r2SCAN+rVV10+SOC gives NaScO2 (space group P6_3/mmc, no. 194) a unit cell volume of 93.02 Å³, a number of atoms in the cell of 8 and a volume per atom of 11.63 Å³. PBEsol predicts that Ga5AlP4Sb2 (space group P3m1) has a unit cell volume (Z = 1) of 273.4 Å³ and a volume per atom of 22.79 Å³. LDA gives Rb2TeCl6 (space group Fm-3m) a unit cell volume (Z = 4) of 958.0 Å³ and a volume per atom of 26.61 Å³. r2SCAN predicts that WO2 (space group P2_1/c, no. 14) has a unit cell volume (12 atoms) of 119.2 Å³.